formula  symmetry  theory  remark  result
CuGePO  R3m  r²SCAN+SOC  -  conventional cell volume (hexagonal axes, Z = 3) 188.7 Å³; volume per atom 15.73 Å³
CoCu$_3$ intermetallic  #63  GGA-PBEsol  -  volume of the conventional unit cell 178.0 Å³; number of formula units Z 4; volume per atom 11.12 Å³
HfTa6P4  P-6m2  HSE06  -  unit cell volume 176.5 Å³; number of atoms in the cell 11
AlSb$_2$O$_4$Br  #123  HSE06  -  unit cell volume (Z = 1) 115.4 Å³
cubic GaN  -  GGA-PBE  -  volume of the unit cell 94.37 Å³; number of formula units Z 4
RbNaAl$_2$SnSi  #129  r²SCAN  -  cell volume 313.1 Å³; number of formula units Z 2
Sc2AlN3  I4/mmm  GGA-PBEsol  -  conventional cell volume 124.1 Å³; number of atoms in the cell 12; volume per atom 10.34 Å³
CaTiBi intermetallic  #129  r²SCAN  -  cell volume (Z = 2) 157.2 Å³
sodium bismuth oxide (NaBiO$_2$)  #166  GGA-PBE  -  unit cell volume (hexagonal axes) 187.2 Å³; number of atoms in the cell 12
tungsten beryllium carbide (WBe$_4$C$_3$)  #194  r²SCAN  -  unit cell volume 120.8 Å³; number of formula units Z 2; volume per atom 7.550 Å³
Li$_3$PSe$_3$S  #8  HSE06  -  unit cell volume (Z = 2) 353.4 Å³; volume per atom 22.09 Å³
ruthenium titanium silicide (Ru$_2$TiSi)  #225  HSE06+D3  -  unit cell volume (16 atoms) 201.6 Å³
vanadium iron gallium nitride (V$_2$FeGaN)  #123  r²SCAN  -  volume of the unit cell 58.32 Å³; number of formula units Z 1
nickel vanadium selenide (NiV$_2$Se$_6$)  #12  rVV10  -  unit cell volume 370.9 Å³; number of formula units Z 2
Mg2Zr2CoPdIn2  P-4m2  SevenNet-l3i5 (machine-learned potential)  doubtful: it relaxed to a cell whose proportions differ from the given one's by over 8%  cell volume 152.3 Å³; number of atoms in the cell 8; volume per atom 19.04 Å³
monoclinic Cu$_2$SnS$_3$  -  AM05  -  unit cell volume (Z = 4) 471.8 Å³
calcium tungsten oxide (CaWO$_4$)  #88  GGA-PBE  -  volume of the conventional unit cell 324.2 Å³; number of formula units Z 4
YAuTl intermetallic  #189  r²SCAN  -  unit cell volume 210.2 Å³; number of formula units Z 3
yttrium ruthenium boride (YRu$_{12}$B$_6$)  #166  HSE06  -  cell volume (hexagonal axes, Z = 3) 691.4 Å³
cubic diamond (C)  -  r²SCAN+D3  -  unit cell volume (8 atoms) 44.88 Å³
Cs$_2$Pb$_2$Cl$_3$Br$_3$  #99  PET-MAD-S 1.6 (machine-learned potential)  -  cell volume V 393.0 Å³; number of formula units Z 1
ScZn2Si  P4/mmm  GGA-PBEsol  -  unit cell volume (Z = 1) 61.25 Å³
dysprosium gallium sulfide (Dy$_3$GaS$_6$)  #36  r²SCAN  -  unit-cell volume 910.0 Å³; number of atoms in the cell 40
WSiC$_2$  #156  GGA-PBEsol  -  unit cell volume (16 atoms) 183.5 Å³
SmAg2In  I4/mmm  SevenNet-l3i5 (machine-learned potential)  -  unit-cell volume 178.8 Å³; number of formula units Z 2
Ta$_4$NbWC$_2$N$_4$  #44  PET-OMAD-S (machine-learned potential)  -  unit cell volume 272.6 Å³; number of formula units Z 2
RbPd2S2  P-6m2  HSEsol  -  volume of the unit cell (Z = 2) 244.4 Å³; volume per atom 24.44 Å³
Mg3As2  Pn-3m  GGA-PBEsol  -  cell volume V 234.1 Å³; number of formula units Z 2
GdPt$_3$ intermetallic  #221  GGA-PBEsol  -  volume of the conventional unit cell 67.93 Å³; number of formula units Z 1
wolframite-type MgWO4  P2/c  TM  -  volume of the conventional unit cell 131.5 Å³; number of formula units Z 2; volume per atom 10.96 Å³
tungsten sulfide (WS$_2$)  #166  r²SCAN+D3(BJ)  -  cell volume V (hexagonal axes) 161.6 Å³; number of atoms in the cell 9; volume per atom 17.96 Å³
HfMo2Ga4  I4/mmm  r²SCAN  -  volume of the conventional unit cell 223.2 Å³; number of formula units Z 2